PBE run on Li2LaCuAs2 [C2/m] finished: net magnetic moment = 0.00 μB/formula unit
PBE+U run on TlCrSi2O6 [#21] finished: net magnetic moment = 0.00 μB/formula unit
PBE run on ScUS3 [Cmcm] finished: net magnetic moment = 0.00 μB/formula unit
vdW-DF-cx run on SrMnIn3 [#221] finished: net magnetic moment = 0.00 μB/formula unit
r2SCAN+rVV10 run on KMg4Te4I [#198] finished: net magnetic moment = 0.00 μB/formula unit
MS-B86bl run on ScCo3Al4 [Im-3m] (remark: another spin order may be lower) finished: net magnetic moment = 1.66 μB/formula unit
r2SCAN run on TmAg4Al [#186] (remark: 4f moments left out) finished: net magnetic moment = 0.00 μB/formula unit
r2SCANh run on LaAsS3 [#33] finished: net magnetic moment = 0.00 μB/formula unit